First-principles data

## Pd2Pt3Fe4 (C2/m)
SevenNet-0 (machine-learned potential) results
softest optical mode frequency at q = 0 (negative if unstable): 54.98 1/cm